Computed values

Compound  Symmetry  Method  Result
HfZrRh2Sb2  Pm  r2SCAN  energy above hull 0.0 meV/atom; cohesive energy 5.77 eV/atom; density 9.64 g/cm³; formation energy with spin-orbit coupling -1.094 eV/atom
CoIrSi4  R-3m  HSEsol+SOC  density of states within about 0.2 eV of the Fermi level 0.242 states/eV per atom